Computed values

Q: What does r2SCAN+rVV10 with HSE06 band edges give for Se_i in SnAl4Se7 (space group Pc) (growth conditions giving the lowest defect formation energy)?
A: The formation energy at the VBM for charge state +2 is 0.26 eV, the formation energy at the VBM for charge state +1 is 1.05 eV, the formation energy at the VBM for charge state 0 is 1.58 eV, the formation energy at the VBM for charge state -1 is 3.09 eV and the formation energy at the VBM for charge state -2 is 5.29 eV.

Task: estimate the r2SCAN with HSE06 band edges result for Ti_i in TiCu2Se3 (space group C2/m) (growth conditions giving the lowest defect formation energy) (remark: further charges may be stable).
Answer: formation energy at the VBM for charge state +4 0.58 eV and formation energy at the VBM for charge state +3 0.43 eV

Q: What does r2SCAN with HSE06 band edges give for H_i in Ca4P6O19 (space group P-1) (growth conditions giving the lowest defect formation energy)?
A: The formation energy at the VBM for charge state +1 is -2.40 eV and the formation energy at the VBM for charge state -1 is 6.17 eV.

Task: estimate the r2SCAN with HSE06 band edges result for V_O in alpha-BaHfP2O8 (Wyckoff position 4i (0.31, 0, 0.9), at the chemical potential limit that most favours the defect) (remark: further charges may be stable).
Answer: formation energy at the VBM for charge state +1 -1.71 eV and formation energy at the VBM for charge state 0 1.00 eV

Task: estimate the r2SCAN with HSE06 band edges result for V_O in Pb2NbO8Se2Cl (space group P21) (2a position (0.33, 0.51, 0.76), optimal growth conditions for forming this defect) (remark: further charges may be stable).
Answer: formation energy at the VBM for charge state +2 -2.29 eV, formation energy at the VBM for charge state +1 -0.13 eV and formation energy at the VBM for charge state 0 2.02 eV

Q: What does r2SCAN with HSE06 band edges give for V_Os in osmium ditelluride (OsTe2) (space group Pnnm) (growth conditions giving the lowest defect formation energy) (remark: further charges may be stable)?
A: The formation energy at the VBM for charge state +3 is 1.54 eV, the formation energy at the VBM for charge state +1 is 1.16 eV, the formation energy at the VBM for charge state 0 is 1.14 eV, the formation energy at the VBM for charge state -1 is 1.63 eV and the formation energy at the VBM for charge state -2 is 2.32 eV.

Task: estimate the r2SCAN with HSE06 band edges result for V_O in BiTeO4 (space group C2) (4c position, (x, y, z) = (0.1, 0.3, 0.36), growth chemical potentials minimizing the defect's E_form) (remark: further charges may be stable).
Answer: formation energy at the VBM for charge state +2 -2.34 eV, formation energy at the VBM for charge state +1 -0.58 eV and formation energy at the VBM for charge state 0 0.83 eV

Task: estimate the r2SCAN+rVV10 with HSE06 band edges result for interstitial Pt in PtO2 (space group P63mc) (in equilibrium with the phases into which the crystal would decompose) (remark: further charges may be stable).
Answer: formation energy at the VBM for charge state +1 3.17 eV and formation energy at the VBM for charge state 0 5.22 eV

Q: What does r2SCAN+rVV10 with HSE06 band edges give for interstitial Se in CdZnSe2 (space group R3m) (in the growth that favours it most)?
A: The formation energy at the VBM for charge state +2 is 1.62 eV, the formation energy at the VBM for charge state +1 is 1.28 eV, the formation energy at the VBM for charge state 0 is 1.51 eV and the formation energy at the VBM for charge state -1 is 3.96 eV.

Task: estimate the r2SCAN with HSE06 band edges result for Tb_Zr in zirconium(IV) oxide (ZrO2) (space group P42/nmc) (growth conditions giving the lowest defect formation energy).
Answer: formation energy at the VBM for charge state +1 0.56 eV and formation energy at the VBM for charge state -1 2.78 eV

Q: What does r2SCAN with HSE06 band edges give for W_Si in disilicon dinitride oxide (Si2ON2) (space group Cmc21) (growth conditions giving the lowest defect formation energy)?
A: The formation energy at the VBM for charge state 0 is 4.02 eV, the formation energy at the VBM for charge state -1 is 8.78 eV, the formation energy at the VBM for charge state -2 is 13.88 eV, the formation energy at the VBM for charge state -3 is 19.86 eV and the formation energy at the VBM for charge state -4 is 27.40 eV.

Task: estimate the r2SCAN with HSE06 band edges result for Tm_Cd in GaCdCuS3 (space group Cm) (growth conditions giving the lowest defect formation energy).
Answer: formation energy at the VBM for charge state +1 0.56 eV, formation energy at the VBM for charge state 0 1.95 eV and formation energy at the VBM for charge state -1 3.93 eV